Computed values

HfS2 (hafnium disulphide) in Fd-3m, #227, Al substitutional on Hf; r2SCAN with HSE06 band edges; trap level E_t − E_v (1-/1+): 0.31 eV; trap depth E_c − E_t (1-/1+): 1.12 eV
CdAlAsSe in R3m, Al vacancy; hybrid DFT (HSE06); trap level E_t − E_v (2-/0): 1.11 eV; trap depth E_c − E_t (2-/0): 0.90 eV; trap level E_t − E_v (3-/2-): 1.60 eV; trap depth E_c − E_t (3-/2-): 0.41 eV
SiSe2 in I-42d, Se on Si's site; r2SCAN+rVV10 with HSE06 band edges; trap level E_t − E_v (1+/2+): 0.27 eV; trap depth E_c − E_t (1+/2+): 3.00 eV; trap level E_t − E_v (0/1+): 0.58 eV; trap depth E_c − E_t (0/1+): 2.70 eV; trap level E_t − E_v (1-/0): 1.80 eV; trap depth E_c − E_t (1-/0): 1.47 eV
beta-silicon carbide, B–vacancy defect pair (B_C–V_Si); hybrid DFT (HSE06) (remark: B_C–v_Si(+1) can rearrange into a lower defect; B_C–v_Si(0) can rearrange into a lower defect); trap level E_t − E_v (0/1+): 0.11 eV; trap depth E_c − E_t (0/1+): 2.11 eV
Ca2ThSi8O20 in I422, O vacancy, site 16k at 0.05 0.25 0.37; r2SCAN with HSE06 band edges (remark: further charges may be stable); trap level E_t − E_v (0/2+): 2.74 eV; trap depth E_c − E_t (0/2+): 4.05 eV
CuInGeSe4 in I-4, F on Se's site; r2SCAN+rVV10 with HSE06 band edges; trap level E_t − E_v (1-/1+): 0.94 eV; trap depth E_c − E_t (1-/1+): 0.79 eV
LaAgOTe in P4/nmm, #129, O-site vacancy; hybrid DFT (HSE06) (remark: further charges may be stable); trap level E_t − E_v (1+/2+): 0.61 eV; trap depth E_c − E_t (1+/2+): 1.79 eV; trap level E_t − E_v (0/1+): 1.53 eV; trap depth E_c − E_t (0/1+): 0.87 eV
Ag3BiS3 in P2_1/c, #14, Bi-site vacancy; r2SCAN with HSE06 band edges (remark: further charges may be stable); trap level E_t − E_v (1-/1+): 0.77 eV; trap depth E_c − E_t (1-/1+): 1.12 eV; trap level E_t − E_v (3-/1-): 1.36 eV; trap depth E_c − E_t (3-/1-): 0.52 eV
Ba4Ga2O7 in P2_1/c, #14, Ga interstitial; r2SCAN with HSE06 band edges; trap level E_t − E_v (1+/3+): 2.63 eV; trap depth E_c − E_t (1+/3+): 2.41 eV; trap level E_t − E_v (1-/1+): 3.88 eV; trap depth E_c − E_t (1-/1+): 1.16 eV; trap level E_t − E_v (2-/1-): 4.01 eV; trap depth E_c − E_t (2-/1-): 1.04 eV
SrAgSF in P4/nmm, #129, S-site vacancy; hybrid DFT (HSE06) (remark: further charges may be stable; The perfect crystal gains by a distortion that a defect or a carrier set off in another calculation, so it is probably unstable at 0 K, and these numbers are for the undistorted form); trap level E_t − E_v (1+/2+): 0.95 eV; trap depth E_c − E_t (1+/2+): 1.37 eV; trap level E_t − E_v (0/1+): 0.98 eV; trap depth E_c − E_t (0/1+): 1.34 eV
cubic Y2O3 in Ia-3, interstitial Pt; hybrid DFT (HSE06) (remark: further charges may be stable); trap level E_t − E_v (3+/4+): 1.44 eV; trap depth E_c − E_t (3+/4+): 4.21 eV; trap level E_t − E_v (2+/3+): 1.47 eV; trap depth E_c − E_t (2+/3+): 4.19 eV; trap level E_t − E_v (0/2+): 2.41 eV; trap depth E_c − E_t (0/2+): 3.24 eV
InAlO3 in P6_3/mmc, #194, Mg substitutional on In; r2SCAN with HSE06 band edges (remark: further charges may be stable); trap level E_t − E_v (1-/0): 1.08 eV; trap depth E_c − E_t (1-/0): 2.98 eV